Computed values

Crystal; Space group; System; Theory; Result; experimental value
tetragonal RuIr2Co(100); I4/mmm; 7.5-Å-thick slab; PBEsol+DMFT; γ 23.284 mJ/(mol K²); -
hexagonal Y2CTe; P6_3/mmc; -; r2SCAN, harmonic, at constant volume; constant-volume heat capacity at 298 K (r2SCAN, harmonic approximation) 91.6 J/(mol K); -
titanium digermanide (TiGe2); -; (0001) thin film, thickness ≈ 11 Å, Hf substituted for the outermost Ti; PBEsol+DMFT; γ 3.531 mJ/(mol K²); -
hexagonal V6CuTeSe; P-6; fixed Ti6CuTeSe cell; PBEsol+DMFT; γ 33.903 mJ/(mol K²); -
cubic molybdenum monocarbide (MoC); -; -; PBEsol+DMFT; γ 3.056 mJ/(mol K²); MoC (phase not stated): Sommerfeld coefficient = 4.4 mJ/(mol K²) (nearly stoichiometric, composition closest to 1:1)
tetragonal TaMoRh6; P4/mmm; -; r2SCAN meta-GGA; "energy above the convex hull 28 meV atom⁻¹; cohesive energy E_c 6.21 eV/atom; N(E_F) 0.58 per eV per atom; bare electronic specific heat coefficient γ 10.88 mJ/(mol K²); density ρ 13.04 g/cm3; formation energy with SOC -0.427 eV/atom"; -
cubic Co5In3; Im-3m; -; PBEsol+DMFT; γ 42.336 mJ/(mol K²); -
Sr2PtAu3Zn4; P-4m2; -; r2SCAN meta-GGA; "energy above the convex hull 31 meV atom⁻¹; cohesive energy E_c 3.13 eV/atom; N(E_F) 0.41 per eV per atom; bare electronic specific heat coefficient γ 9.8 mJ/(mol K²); density ρ 9.75 g/cm3; formation energy with SOC -0.588 eV/atom"; -